Simulation summary

crystal & space group & case & theory & remark & result & experimental value \\
\hline
Pm-3m ThTe(110) on R-3c Zr3O(10-11) & - & - & r2SCAN+rVV10 & - & ideal work of separation 2.06 J m⁻²; closest atomic contact across the interface 2.40 angstrom; work function difference (ThTe minus Zr₃O) -0.58 eV & - \\
BaCaTe₂ & Pmmn & - & r2SCAN+rVV10 & - & B/G 1.69; longitudinal speed of sound 3.68 km s⁻¹; speed of sound (transverse waves) 2.12 km s⁻¹; average sound velocity 2.35 km s⁻¹; Debye temperature T_D 209 K; minimum lattice thermal conductivity 0.39 W/m-K & - \\
SrMg2Sb2O8 & R-3 & +0.75% biaxial strain in the (0001) plane & HSE & - & (0001) out-of-plane strain -0.866 % & - \\
zinc-blende GaAs & F-43m & Si on As's site next to Si on As's site & HSE & - & pair binding energy ((Si_As-Si_As)⁰ from Si_As⁻ + Si_As⁻ + 2 h⁺, energy released on pairing) 0.16 eV; pair binding energy ((Si_As-Si_As)⁻ from Si_As⁻ + Si_As⁻ + h⁺, energy released on pairing) 0.05 eV; pair binding energy ((Si_As-Si_As)²⁻ from Si_As⁻ + Si_As⁻, energy released on pairing) -0.28 eV & - \\
In0.9375Ga0.0625Sb/In0.8125Al0.1875Sb on In0.8125Al0.1875Sb(001) & - & - & HSE06 with spin–orbit coupling & - & conduction band lineup (In₀.₈₁₂₅Al₀.₁₈₇₅Sb measured from In₀.₉₃₇₅Ga₀.₀₆₂₅Sb) 0.241 eV; valence band lineup (In₀.₉₃₇₅Ga₀.₀₆₂₅Sb measured from In₀.₈₁₂₅Al₀.₁₈₇₅Sb) 0.109 eV; calculated bandgap of In₀.₉₃₇₅Ga₀.₀₆₂₅Sb 0.0737 eV; calculated bandgap of In₀.₈₁₂₅Al₀.₁₈₇₅Sb 0.423 eV & - \\
TaC (100) with an Al (100) overlayer & - & - & r2SCAN+rVV10 & - & ideal work of separation 1.65 J m⁻²; closest atomic contact across the interface 2.30 angstrom; work function difference (Al minus TaC) 0.70 eV & - \\
Pd₈Bi₂P & Immm & - & r²SCAN & - & volume 17 Å³ per atom & - \\
CoGeF₆ & R-3 & - & r2SCAN+U & - & avg. on-site spring constant k of Co 196 N/m; avg. on-site spring constant k of Ge 590 N/m; avg. on-site spring constant k of F 163 N/m & - \\
Ba₂SrOsO₆ & I4/m & - & r²SCAN & - & magnetic moment per atom 0.0 Bohr magnetons per atom & - \\
CaFe₄C₃ & P4/mmm & double counting: fixed, bands: pbesol, kelvin: 600 & PBEsol+DMFT at 600 K with a fixed double counting & - & magnetic-ion contribution to the states at the poorer edge of the DMFT gap (0 if there is no gap or a wide band sets it) 0.00 % & - \\
AuBrF₂ & C2/m & - & r2SCAN+rVV10 & - & ΔE(VB1–VB2) 0.11 eV & - \\
KC2O2 & C2/m & on the lattice of RbC2O2 & r²SCAN & doubtful: it relaxed to a cell whose proportions differ from the given one's by over 8% & low-frequency dielectric constant 8 & - \\
alpha-Sn & Fd-3m & - & the RPA on formation and cohesion (on r2SCAN's orbitals) & from white Sn & RPA formation energy -0.065 eV per atom & formation enthalpy -2.09 kJ/mol (grey tin, 298 K, relative to white tin) \\
Li₄Pt₃Si & R32 & - & HSE06 with spin–orbit coupling & - & intrinsic S at room temperature 0 uV/K; intrinsic S at 600 K 3 uV/K; intrinsic S at 900 K 5 uV/K & - \\
PuGa6 & P4/nbm & - & r²SCAN & - & ε″ (interband, 3 eV) 27; ε″ (interband, 5 eV) 7.4 & - \\
BaSrMgS3 & Pnma & - & r2SCAN+rVV10 & - & conduction-band density-of-states effective mass 0.49 m0; N_c at room temperature 8.5e+18 cm⁻³; ΔE to next CB 0.23 eV; effective mass (holes) 1.2 m0; m*_DOS,h 1.3 m0; valence band effective density of states N_v at room temperature 3.9e+19 cm⁻³ & - \\
YAuSe₂ & Pmn2₁ & - & r2SCAN+rVV10 & - & u_rms(Se) along a at 298 K 0.117 angstrom; root mean square displacement (RMSD) of Se along the crystallographic b axis at 298 K 0.111 angstrom; root mean square atomic displacement (Se, ∥ c, 298 K) 0.116 angstrom & - \\
Ba2BiSbO6 & R-3 & K on Ba's site & HSE & - & (-/0) defect level above the top of the valence band 0.01 eV; (-/0) defect level below the bottom of the conduction band 2.85 eV & - \\
Ta₆Ru₅Rh & C2/m & - & PET-OMAD-S (machine-learned potential) & - & frequency of the lowest Γ-point optical mode (negative values denote imaginary frequencies) -46.88 cm^-1 & - \\
Au₅SiSb & P4/mmm & Au_Si⁰, simulation box of 28 atoms & HSE & - & density of states N(E) averaged over approximately E_F ± 0.4 eV 0.249 states/eV per atom & - \\
BaCo₂F₆ & P-31m & under uniaxial strain of +0.8% in the [11-20] direction & AM05+U & - & largest on-site spin moment 2.802 μ_B & - \\
CrAu₄ & I4/m & - & MACE-MPA-0 (machine-learned potential) & - & volume 18 Å³ per atom & - \\
FePd₃Au₂ & Cmmm & - & r²SCAN & - & magnetic moment per atom 0.7 Bohr magnetons per atom & - \\
KIn(TeO₃)₂ & Pnma & - & r²SCAN & - & root-mean-square displacement of K along one axis at 0 K 0.060 angstrom; root-mean-square displacement of In along one axis at 0 K 0.035 angstrom; root-mean-square displacement of Te along one axis at 0 K 0.037 angstrom; root-mean-square displacement of O along one axis at 0 K 0.065 angstrom & - \\
Ru₂Si & Fm-3m & - & r²SCAN & - & enthalpy of formation -0.1 eV per atom & - \\
B3 zinc(II) oxide & - & uniaxially strained by -2.4% along [110], zero transverse strain & HSE & - & frequency of the lowest Γ-point optical mode (negative values denote imaginary frequencies) 401.9 cm^-1 & - \\
CuNiFe₄O₈ & C2/m & - & r2SCAN+U & - & u_rms(Cu) along a at 298 K 0.070 angstrom; root mean square displacement (RMSD) of Cu along the crystallographic b axis at 298 K 0.065 angstrom; root mean square atomic displacement (Cu, ∥ c, 298 K) 0.065 angstrom; u_rms(Ni) along a at 298 K 0.069 angstrom; root mean square displacement (RMSD) of Ni along the crystallographic b axis at 298 K 0.067 angstrom; root mean square atomic displacement (Ni, ∥ c, 298 K) 0.063 angstrom & - \\
Hf₂BiP & P6₃/mmc & - & r²SCAN & - & L* value 73; CIELAB red-green coordinate a* 1; color parameter b* 2; CIE 1976 a,b chroma 2 & - \\
tantalum arsenide & I4₁md & - & r2SCAN+rVV10 & - & volume 17 Å³ per atom & - \\
Ba₄SbAsO & I4mm & - & r2SCAN+rVV10 & - & avg. on-site spring constant k of Ba 62 N/m; avg. on-site spring constant k of Sb 54 N/m; avg. on-site spring constant k of As 50 N/m; avg. on-site spring constant k of O 79 N/m & - \\
Sn₄Cd₂STe₅ & P3m1 & - & DFT-LDA & doubtful: it includes the strain energy of another functional's geometry & enthalpy of formation -0.3 eV per atom & - \\
ZrC on a ZnO (000-1) substrate & - & - & r²SCAN & - & interfacial energy per unit area (γ_int) -3.18 J m⁻² & - \\